rock-salt LuN was studied in rVV10, where its E_f equals -1.87 eV/atom. As measured, it has a formation enthalpy of -339 kJ/mol (rock salt). CsSrAlSe3 (space group Cmcm) was studied in HSE06, where its calculated smallest valence-to-conduction band separation at the same k-point equals 2.64 eV and its calculated band gap with SOC equals 2.61 eV. Sc2LuGe3 (space group Cmcm) was studied in r²SCAN, where its mean energy for a set of vacant lattice sites equals 1.76 eV. the cubic AlAs(110)/trigonal Mg3Sb2(0001) interface was studied in r²SCAN+rVV10, where its work per unit area to separate the interface into two free surfaces equals 0.90 J/m^2, its shortest nearest-neighbor distance across the interface equals 2.54 Å and its interfacial dipole energy equals 1.57 eV. K3PaTi2Te6 (space group C2/m) was studied in r²SCAN+rVV10, where its 3p orbital population per K atom (occupied states) equals 6.0, its occupied K 3p band centre relative to EF equals -15.15 eV, its 6d orbital population per Pa atom (occupied states) equals 2.7, its 5f orbital population per Pa atom (occupied states) equals 1.8, its occupied Pa 5f band centre relative to EF equals -1.38 eV and its 3d orbital population per Ti atom (occupied states) equals 2.8. Within r²SCAN, a (101)-oriented surface of GaPtAgO4 (space group Imma) (terminated by Ga over Ag) is found to have a workfunction of 5.37 eV. MgCN2 (space group R-3m) (at 600 K) was studied in r²SCAN, where its median group velocity of heat-carrying phonons equals 4.7 km/s. Within r²SCAN+rVV10, amorphous Hf0.7Al0.3O1.08N0.51 (remark: a learned potential made the glass) is found to have an average Z*(Al) of 2.97 e, an average Z*(Hf) of 4.77 e, an average Z*(N) of -3.04 e and an average Z*(O) of -2.46 e.